Calculated properties

Compound & Space group & System & Method & Remark & Result \\
\hline
rocksalt SnSe & - & - & r2SCAN + spin-orbit coupling & The undoped crystal's own electrons and holes change the coefficient by 10 μV/K or more up to 10¹⁸ per cm³ at 300 K, up to 10¹⁹ at 600 K and up to 10²⁰ at 900 K, and the second set's often at heavier doping and lower temperature too. Those values, of which some even have their sign reversed, hang on the gap, and on giving electrons and holes the same relaxation time. r2SCAN usually makes a gap too narrow. HSE06 gives these bands a gap of 0.20 eV & thermoelectric power of the undoped crystal at room temperature with density-of-states scattering -41 μV K⁻¹; thermoelectric power of the undoped crystal at 600 K with density-of-states scattering -10 μV K⁻¹; thermoelectric power of the undoped crystal at 900 K with density-of-states scattering -3 μV K⁻¹ \\
magnesium bismuth oxide MgBi$_{2}$O$_{6}$ & P$\bar{4}$2$_{1}$m & - & SevenNet-0 (machine-learned potential) & - & E$_{f}$ -1.19 eV per atom \\
TeO$_{2}$ & Ima2 & free holes & r2SCAN + spin-orbit coupling & - & peak thermoelectric power factor per relaxation time at room temperature 17 ×10¹⁰ W/(m K² s); peak thermoelectric power factor per relaxation time at 600 K 29 ×10¹⁰ W/(m K² s); peak thermoelectric power factor per relaxation time at 900 K 36 ×10¹⁰ W/(m K² s) \\
intermetallic Ba$_{2}$AgGa$_{3}$Al$_{4}$ & P$\bar{4}$m2 & - & r2SCAN meta-GGA & - & interband imaginary permittivity ε″ at 0.5 eV 49; interband imaginary permittivity ε″ at 0.75 eV 35; interband imaginary permittivity ε″ at 1 eV 25; interband imaginary permittivity ε″ at 1.25 eV 21; interband imaginary permittivity ε″ at 1.5 eV 22; interband imaginary permittivity ε″ at 2 eV 27 \\